Computed values

According to r2SCAN+rVV10, the Zn2TeSe (30-1) surface (No. 8) (top layer Zn, then Zn3Te2Se2, from the bulk band edges) has a surface electron affinity χ of 3.90 eV.

According to mBEEF, Hf3Te2Se (No. 155) (remark: doubtful: it includes the strain energy of another functional's geometry) has a ΔH_f of -0.82 eV atom⁻¹.